Calculated properties

PtBa4SeBr2 (P2/m, No. 10)
functional: r2SCAN+rVV10
energy above hull: 37 meV/atom
cohesive energy: 4.37 eV/atom
states at Fermi level: 0.39 per eV per atom
unenhanced Sommerfeld coefficient: 7.36 mJ/(mol K²)
density: 5.60 g/cm³
formation energy with spin-orbit coupling: -1.766 eV/atom

a-SiC:H (45 at.% Si, 16 at.% C and 39 at.% H, 2.186 g/cm3)
functional: r2SCAN+rVV10
remark: a learned potential made the glass; the alloy has partly unmixed
vibrational entropy at 300 K: 1.54 k_B per atom
zero-point energy: 161 meV/atom

Os4Te3Se5 (P1, No. 1)
functional: r2SCAN+rVV10, harmonic
top of the phonon spectrum by r2SCAN: 257 cm⁻¹
vibrational entropy at 298 K by r2SCAN: 362 J/(mol K)
most imaginary phonon (negative, or 0 if there is none) by r2SCAN: 0 cm⁻¹
root-mean-square displacement of Te along one axis at 0 K by r2SCAN: 0.0289 Å
mean frequency of Te's vibrations by r2SCAN: 180 cm⁻¹
mean force constant of Te by r2SCAN: 266 N/m

HfTiAgAu (P4mm)
functional: r2SCAN
energy above hull: 39 meV/atom
cohesive energy: 4.64 eV/atom
states at Fermi level: 0.55 per eV per atom
unenhanced Sommerfeld coefficient: 5.16 mJ/(mol K²)
density: 12.14 g/cm³
formation energy with spin-orbit coupling: -0.320 eV/atom